SnPbZrTiO₆ in Imm2, #44 was studied in PBEsol, where its mean distance from Sn to its 8 nearest neighbours equals 2.632 Å.
Within r²SCAN, ReC₂ in P6₃/mmc, #194 is found to have a formation energy of 1.38 eV per atom.